DFT-HSE06 gives a (001) slab of Mg₂B₂₄C in P4̄n2 (terminated by half a layer of B over Mg, from the bulk band edges) a surface electron affinity (EA) of 2.1 eV.
r2SCAN+rVV10 gives the (011) surface of Ag2MgTe2 in Fdd2 a surface energy per unit area of 0.3 J m⁻².
DFT-HSE06 predicts that the Zn(Al)–V(Al) complex in sapphire (aluminum(III) oxide) (remark: Zn_Al–v_Al(+1) can rearrange into a lower defect; Zn_Al–v_Al can rearrange into a lower defect) has a total magnetic moment in charge state +1 of 5 μ_B.
As measured, RbCl (rocksalt, Fm-3m) has a bulk modulus of 15.6 GPa (293 K). DFT-PBEsol gives RbCl in P63/mmc an incompressibility of 16 GPa.
DFT-HSE06 predicts that TmKSiS₄ in P2₁ (remark: 4f levels left out) has a theoretical band gap of 4.0 eV.
DFT-HSE06 predicts that SnSi₃ in P4̄m2 (pressure: 2 GPa) has a cell volume per atom of 23 Å3/atom.
DFT-r2SCAN gives Fe₂MgB₄ in Immm a plasma energy of 2.53 eV, a square root of the mean-square Fermi velocity of 2.83 ×10⁵ m/s, a bulk resistivity × electron mean free path of 24.2 ×10⁻¹⁶ Ω m², a lowest plasma frequency ω_p of 1.25 eV, a largest principal plasma frequency of 3.15 eV and a ρ × λ (best axis) of 16.4 ×10⁻¹⁶ Ω m².
DD-PBE0 gives LiCsTe in P6̄m2 a theoretical direct gap E_g,dir of 3.249 eV.
DFT-PBEsol gives CuNiSr₂ in R3m a min. optical phonon freq. at Γ (imag. as negative) of 75.06 1/cm.
r2SCAN+rVV10 gives ilmenite CdTiO3 in R-3 a highest principal lattice thermal conductivity (LTC) at 300 K from an r2SCAN phonon BTE calculation of 7.04 W/(m·K).
DFT-HSE06 gives InPdIrHf in F4̄3m a min. optical phonon freq. at Γ (imag. as negative) of 90.72 1/cm.
r2SCAN+rVV10 predicts that the (001) surface of LiY3MgAs4 in P2/m has a surface IP of 3.1 eV.
Experimentally, MoSe2 (P63/mmc) has an electronic permittivity of 17.1 (2H, in the basal plane, infrared reflectivity). r2SCAN+rVV10 and r2SCAN gives 2H-molybdenum(IV) selenide a peak center of the strongest Raman line of 248 1/cm, an area percentage of the strongest Raman peak of 79, a differential Raman cross section per unit volume of the strongest line of 3600 ×10⁻⁹ per cm per sr, a sum of the scattering efficiencies of all Raman lines of 4600 ×10⁻⁹ per cm per sr and an isotropic average of the electronic dielectric tensor of 12.78.
DFT-r2SCAN gives the Mössbauer hyperfine parameters of 119Sn in Sn₅IrBa in P4/mmm a ⟨δ⟩ relative to CaSnO₃ or SnO₂ of 2.39 mm/s.
HSE06+SOC predicts that free holes in Y₃LaO₆ in Ia3̄ has a thermopower S with 1e+18 carriers/cm³ at 300 K of 710 μV K⁻¹, a thermopower S with 1e+19 carriers/cm³ at 300 K of 512 μV K⁻¹, a thermopower S with 1e+20 carriers/cm³ at 300 K of 314 μV K⁻¹ and a thermopower S with 1e+21 carriers/cm³ at 300 K of 126 μV K⁻¹.
DFT-HSE06 gives the Ni(As) defect in InAsS₃ in Cmc2₁ (remark: further charges may be stable) a transition level (1-/3-) above E_v of 1.10 eV and a transition level (1-/3-) below E_c of 0.40 eV.
r2SCAN+U gives UNaI₆ in C2 an electron effective mass for density of states calculations of 8.2 m₀, an effective density of states in the conduction band at 300 K of 5.9e+20 per cm³, a separation between the lowest conduction band and the next one of the same spin of 0.00 eV, an effective mass (holes) of 2.0 m₀, a density of states effective mass of holes of 2.5 m₀ and a valence band effective density of states N_v at 300 K of 1e+20 per cm³.
r2SCAN+rVV10 with HSE06 band edges gives the PtTeSe/PdSe₂ vdW heterojunction a conduction band step from the bottom layer to the top layer of -0.703 eV.
DFT-r2SCAN predicts that Al₃O₄F in Cc (for T = 300 K) has a Λ_median of heat-carrying phonons of 32 nm, a κ-weighted median phonon speed of 5.3 km/s and a median relaxation time of heat-carrying phonons of 5.3 ps.
DFT-r2SCAN predicts that In₂Pd₅Mn in Fmmm has a plasma energy of 4.15 eV, a square root of the mean-square Fermi velocity of 5.78 ×10⁵ m/s, a bulk resistivity × electron mean free path of 17.9 ×10⁻¹⁶ Ω m², a lowest plasma frequency ω_p of 3.77 eV, a largest principal plasma frequency of 4.68 eV and a ρ × λ (best axis) of 15.0 ×10⁻¹⁶ Ω m².
HSE06+SOC gives free holes in ScCuSrTe₂S in Cmcm a thermopower S with 1e+18 carriers/cm³ at 300 K of 388 μV K⁻¹, a thermopower S with 1e+19 carriers/cm³ at 300 K of 204 μV K⁻¹, a thermopower S with 1e+20 carriers/cm³ at 300 K of 93 μV K⁻¹ and a thermopower S with 1e+21 carriers/cm³ at 300 K of 23 μV K⁻¹.
DFT-r2SCAN predicts that half-Heusler ZnNiSb has a total e–ph coupling constant of 0.32, a partial λ of the lowest three phonon branches relative to λ_tot of 43 %, a superconducting transition temperature of 0.00 K, a superconducting critical temperature T_c (anisotropic calculation) of 0.00 K, a Sommerfeld constant γ including the electron-phonon factor (1 + λ) of 3.3 mJ/(K² mol of formula units) and a total DOS at the Fermi level (both spins) of 0.36 per eV per atom.
DFT-r2SCAN predicts that Li₅NaCl₆ in C2/m has an effective electron mass at 4° to the c direction of 0.48 m₀ and a m_e* perpendicular to that axis of 0.47 m₀.
DFT-r2SCAN predicts that L12 Pt₃Mn in Pm3̄m has a N(E_F) including spin-orbit coupling of 0.74 per eV per atom and a cohesive energy including spin-orbit coupling of 5.16 eV per atom.
DFT-r2SCAN gives MgIr2Al3 in Cmmm a 5d orbital population per Ir atom (occupied states) of 8.3, an occupied Ir 5d band center relative to the Fermi level of -3.50 eV, a 3p orbital population per Al atom (occupied states) of 2.1 and an occupied Al 3p band center relative to the Fermi level of -4.11 eV.
r2SCAN+rVV10 gives CdMg₂TeSe₂ in Cmc2₁ an average atomic basin volume of magnesium from Bader analysis of 7.0 Å3, an average atomic basin volume of cadmium from Bader analysis of 22.7 Å3, an average atomic basin volume of tellurium from Bader analysis of 49.3 Å3 and an average atomic basin volume of selenium from Bader analysis of 43.6 Å3.
r2SCAN+rVV10 predicts that F4̄3m CdS(110) covered by Fm3̄m Co₂MnGe(110) (remark: this method failed a lab check: work of separation) has a separation work of 1.61 J m⁻².
DFT-r2SCAN predicts that the (310) surface of ScNb4C4 in I4/m (ending in Nb over ScNb2C4) has an E_vac − E_F of 3.6 eV.
DFT-r2SCAN gives SrLu2O4 in Pnma (at 600 K) an ω at 50% κ_ph accumulation (100 nm grains) of 74 1/cm and an ω at 90% κ_ph accumulation (100 nm grains) of 161 1/cm.
r2SCAN+rVV10 gives C₂H₅BrN₆PbS in P2₁/c a principal EFG component V_zz at the Pb site of -16.0 ×10²¹ V/m², an asymmetry parameter η of the Pb EFG tensor of 0.60, a principal EFG component V_zz at the S site of 20.8 ×10²¹ V/m², an asymmetry parameter η of the S EFG tensor of 0.51, an absolute value of the nuclear quadrupole coupling constant of sulfur of 34.9 MHz and a highest nuclear quadrupole resonance frequency of sulfur of 18.2 MHz.
PET-OMat-S (machine-learned potential) predicts that Sn₃Co₆V₂Ti in Immm has a min. optical phonon freq. at Γ (imag. as negative) of 91.13 1/cm.
In experiments on MgB2 (P6/mmm), a = 3.09, c = 3.53 Å (AlB2 type). rev-vdW-DF2 gives hexagonal magnesium diboride a lattice parameter a of 3.072 angstrom and a lattice constant c of 3.506 angstrom.